First-principles data

formula	space group	theory	atomic volume [Å^3/atom]
ErPtZn	Pnma, no. 62	r2SCAN	18.8
BiMgVO5	P21/c, no. 14	HSE06	14.0